compound  space group  theory  result
IrCo₄Si₁₀  I4/mmm, no. 139  GGA-PBE  cell volume V 400.1 Å³; number of formula units Z 2; volume per atom 13.34 Å³
LaHBr2  P63/mmc  vdW-DF2  unit cell volume 220.4 Å³; number of atoms in the cell 8